Calculated properties

When Ta3V8Al [R3m] is calculated with r²SCAN, the reflectivity (450 nm) is 59 %, the reflectivity (550 nm) is 59 %, the reflectivity (633 nm) is 59 % and the reflectivity (650 nm) is 59 %.

When intermetallic ScRuRhIn [F-43m, no. 216] is calculated with r²SCAN, the reflectivity (450 nm) is 43 %, the reflectivity (550 nm) is 44 %, the reflectivity (633 nm) is 49 % and the reflectivity (650 nm) is 51 %.

We ran r²SCAN on intermetallic Ba2Pd2Zn3 [C2/m, no. 12] and found that its reflectivity (450 nm) is 45 %, its reflectivity (550 nm) is 54 %, its reflectivity (633 nm) is 59 % and its reflectivity (650 nm) is 60 %.

We ran r²SCAN on La2Mo2N5 [P4/mmm] and found that its reflectivity (450 nm) is 40 %, its reflectivity (550 nm) is 40 %, its reflectivity (633 nm) is 38 % and its reflectivity (650 nm) is 37 %.

When intermetallic MgRh2Zn2 [P4/mbm, no. 127] is calculated with r²SCAN, the reflectivity (450 nm) is 52 %, the reflectivity (550 nm) is 56 %, the reflectivity (633 nm) is 57 % and the reflectivity (650 nm) is 57 %.

When HfTaMo [I4mm] is calculated with r²SCAN, the reflectivity (450 nm) is 52 %, the reflectivity (550 nm) is 53 %, the reflectivity (633 nm) is 53 % and the reflectivity (650 nm) is 51 %.

We ran r²SCAN on the calcium indium germanide Ca4InGe3 [Pmm2, no. 25] and found that its reflectivity (450 nm) is 49 %, its reflectivity (550 nm) is 40 %, its reflectivity (633 nm) is 39 % and its reflectivity (650 nm) is 39 %.

When intermetallic La3PdPt2Sn3 [P-62m, no. 189] is calculated with r²SCAN, the reflectivity (450 nm) is 45 %, the reflectivity (550 nm) is 50 %, the reflectivity (633 nm) is 56 % and the reflectivity (650 nm) is 58 %.

When intermetallic Mg2NiSn2 [C2/m, no. 12] is calculated with r²SCAN, the reflectivity (450 nm) is 58 %, the reflectivity (550 nm) is 59 %, the reflectivity (633 nm) is 56 % and the reflectivity (650 nm) is 55 %.

When LaAg2GeSi [I4mm, no. 107] is calculated with r²SCAN, the reflectivity (450 nm) is 49 %, the reflectivity (550 nm) is 47 %, the reflectivity (633 nm) is 43 % and the reflectivity (650 nm) is 43 %.

We ran r²SCAN on TaNb5Ru2 [I4/mmm] and found that its reflectivity (450 nm) is 63 %, its reflectivity (550 nm) is 71 %, its reflectivity (633 nm) is 70 % and its reflectivity (650 nm) is 69 %.

We ran r²SCAN on intermetallic LaCu2GaAl [P4/nmm, no. 129] and found that its reflectivity (450 nm) is 52 %, its reflectivity (550 nm) is 51 %, its reflectivity (633 nm) is 59 % and its reflectivity (650 nm) is 60 %.

When Hf2TaRh5 [Pbam] is calculated with r²SCAN, the reflectivity (450 nm) is 49 %, the reflectivity (550 nm) is 50 %, the reflectivity (633 nm) is 53 % and the reflectivity (650 nm) is 53 %.

When intermetallic Mg3In4Bi [C2/m, no. 12] is calculated with r²SCAN, the reflectivity (450 nm) is 83 %, the reflectivity (550 nm) is 83 %, the reflectivity (633 nm) is 84 % and the reflectivity (650 nm) is 85 %.

When intermetallic Ca3Pt8Bi [R3m, no. 160] is calculated with r²SCAN, the reflectivity (450 nm) is 54 %, the reflectivity (550 nm) is 56 %, the reflectivity (633 nm) is 55 % and the reflectivity (650 nm) is 55 %.

We ran r²SCAN on the magnesium rhodium aluminum silicide Mg2Rh5AlSi2 [P4/mbm, no. 127] and found that its reflectivity (450 nm) is 43 %, its reflectivity (550 nm) is 50 %, its reflectivity (633 nm) is 53 % and its reflectivity (650 nm) is 54 %.

When the neodymium copper silicide NdCu2Si2 [I4/mmm, no. 139] is calculated with r²SCAN, the reflectivity (450 nm) is 49 %, the reflectivity (550 nm) is 48 %, the reflectivity (633 nm) is 53 % and the reflectivity (650 nm) is 53 %.

When the magnesium platinum boride MgPt6B3 [Cm, no. 8] is calculated with r²SCAN, the reflectivity (450 nm) is 53 %, the reflectivity (550 nm) is 56 %, the reflectivity (633 nm) is 60 % and the reflectivity (650 nm) is 61 %.

When Au2PdAl [Fmmm] is calculated with r²SCAN, the reflectivity (450 nm) is 53 %, the reflectivity (550 nm) is 56 %, the reflectivity (633 nm) is 64 % and the reflectivity (650 nm) is 65 %.

We ran r²SCAN on intermetallic LaIn2Ga [P4/mmm, no. 123] and found that its reflectivity (450 nm) is 71 %, its reflectivity (550 nm) is 74 %, its reflectivity (633 nm) is 74 % and its reflectivity (650 nm) is 74 %.

When ZrPd2Au [I4/mmm] is calculated with r²SCAN, the reflectivity (450 nm) is 55 %, the reflectivity (550 nm) is 53 %, the reflectivity (633 nm) is 53 % and the reflectivity (650 nm) is 52 %.

We ran r²SCAN on intermetallic Y3Zn4Ga2 [C2/m, no. 12] and found that its reflectivity (450 nm) is 36 %, its reflectivity (550 nm) is 43 %, its reflectivity (633 nm) is 56 % and its reflectivity (650 nm) is 58 %.

When intermetallic Ir2ZnIn [Fm-3m, no. 225] is calculated with r²SCAN, the reflectivity (450 nm) is 47 %, the reflectivity (550 nm) is 50 %, the reflectivity (633 nm) is 48 % and the reflectivity (650 nm) is 48 %.

When intermetallic YHf2Rh2 [I4/mmm, no. 139] is calculated with r²SCAN, the reflectivity (450 nm) is 43 %, the reflectivity (550 nm) is 49 %, the reflectivity (633 nm) is 52 % and the reflectivity (650 nm) is 51 %.

When the calcium gold germanide Ca3Au2Ge4 [C2/m, no. 12] is calculated with r²SCAN, the reflectivity (450 nm) is 43 %, the reflectivity (550 nm) is 42 %, the reflectivity (633 nm) is 45 % and the reflectivity (650 nm) is 45 %.

When intermetallic TiPd9Sn2 [P4/mmm, no. 123] is calculated with r²SCAN, the reflectivity (450 nm) is 60 %, the reflectivity (550 nm) is 68 %, the reflectivity (633 nm) is 65 % and the reflectivity (650 nm) is 64 %.

We ran r²SCAN on intermetallic Mg5Al2 [Ibam, no. 72] and found that its reflectivity (450 nm) is 83 %, its reflectivity (550 nm) is 82 %, its reflectivity (633 nm) is 80 % and its reflectivity (650 nm) is 80 %.

When ordered Ba0.5Sr0.5CuSn2 [Amm2, no. 38] is calculated with r²SCAN, the reflectivity (450 nm) is 44 %, the reflectivity (550 nm) is 49 %, the reflectivity (633 nm) is 49 % and the reflectivity (650 nm) is 49 %.

We ran r²SCAN on ScZr2Ni4Ge4 [Immm] and found that its reflectivity (450 nm) is 49 %, its reflectivity (550 nm) is 48 %, its reflectivity (633 nm) is 49 % and its reflectivity (650 nm) is 50 %.

When intermetallic Y2PtAu3Ga4 [P-4m2, no. 115] is calculated with r²SCAN, the reflectivity (450 nm) is 44 %, the reflectivity (550 nm) is 56 %, the reflectivity (633 nm) is 62 % and the reflectivity (650 nm) is 62 %.

When Nb3B3C [Cmcm, no. 63] is calculated with r²SCAN, the reflectivity (450 nm) is 57 %, the reflectivity (550 nm) is 56 %, the reflectivity (633 nm) is 58 % and the reflectivity (650 nm) is 59 %.

We ran r²SCAN on intermetallic Mg4WRh5 [P4/mmm, no. 123] and found that its reflectivity (450 nm) is 51 %, its reflectivity (550 nm) is 55 %, its reflectivity (633 nm) is 59 % and its reflectivity (650 nm) is 60 %.